Calculated properties

monoclinic Mn2(TeO3)Br2 in P21/m by r2SCAN+U+rVV10 → magnetic moment 0.00 μB per formula unit
tetragonal CaNi4In6 in I-42m by r2SCAN → magnetic moment 0.00 μB per formula unit
orthorhombic CsTlSn2Te4 in I222 by r2SCAN+rVV10 → magnetic moment 0.00 μB per formula unit
HfMnAl in Imma by r2SCAN → magnetic moment 0.00 μB per formula unit
orthorhombic Cs2LaF5 in Pnma by r2SCAN → magnetic moment 0.00 μB per formula unit
orthorhombic Mg4Mo3O12 in Pnma by r2SCAN+U → magnetic moment 0.00 μB per formula unit
cubic Rb2SnCl6 in Fm-3m by r2SCAN+rVV10 → magnetic moment 0.00 μB per formula unit
tetragonal CuSe in P4/nmm by r2SCAN → magnetic moment 0.00 μB per formula unit
trigonal KLiZnS2 in P3m1 by r2SCAN → magnetic moment 0.00 μB per formula unit
Zr2MoIn in Fm-3m by r2SCAN → magnetic moment 0.00 μB per formula unit
orthorhombic K4AuO in Cmcm by optB86b-vdW → magnetic moment 0.00 μB per formula unit
monoclinic YNbF6 in Pm by r2SCAN → magnetic moment 0.00 μB per formula unit
tetragonal NbCrPt5 in P4/nmm by r2SCAN → magnetic moment 0.00 μB per formula unit
tetragonal Fe4IrGa5 in P4/mmm by MS-PBEl (remark: another spin order may be lower) → magnetic moment 3.33 μB per formula unit
rhombohedral InGaAsP in R3m by HSE06+D3 → magnetic moment 0.00 μB per formula unit
orthorhombic SrMnRhAs2 in F222 by HSE06 (remark: doubtful: it relaxed to a cell whose proportions differ from the given one's by over 8%) → magnetic moment 0.00 μB per formula unit
tetragonal MnZnSi in I4/mmm by PBEsol+SOC (remark: doubtful) → magnetic moment 0.39 μB per formula unit
monoclinic C12H8CuN4S2 in C2/c by r2SCAN+rVV10 → magnetic moment 1.00 μB per formula unit
hexagonal PrPt4B in P6/mmm by r2SCAN (remark: 4f moments left out) → magnetic moment 0.00 μB per formula unit
triclinic Sr16Ni15IrO48 in P-1 by r2SCAN+U (remark: the magnetic order is undecided) → magnetic moment 1.00 μB per formula unit
tetragonal MgGa2SnN4 in I-4 by r2SCAN → magnetic moment 0.00 μB per formula unit
ZnNiF5 in C2/c by r2SCAN+U → magnetic moment 0.00 μB per formula unit
cubic Hf2C in Fd-3m by r2SCAN → magnetic moment 0.00 μB per formula unit
orthorhombic KSbF6 in Ccce by r2SCAN → magnetic moment 0.00 μB per formula unit
tetragonal Ag2NiSnS4 in I-4 by optB88-vdW → magnetic moment 0.00 μB per formula unit
tetragonal HfCoGe2 in P4/nmm by r2SCAN → magnetic moment 0.00 μB per formula unit
tetragonal HgInGaS4 in I-4 by r2SCAN+rVV10 → magnetic moment 0.00 μB per formula unit
orthorhombic RbAlSiO4 in Pna21 by r2SCAN → magnetic moment 0.00 μB per formula unit
LiTlGe in F-43m by r2SCAN → magnetic moment 0.00 μB per formula unit
monoclinic GdAg16Hg7GaGe7Te16Se16 in P2 by r2SCAN+rVV10 (remark: the magnetic order is undecided) → magnetic moment 7.00 μB per formula unit
monoclinic BaWO4 in P21/c by r2SCAN → magnetic moment 0.00 μB per formula unit
tetragonal MgTaN2 in I41/amd by r2SCAN → magnetic moment 0.00 μB per formula unit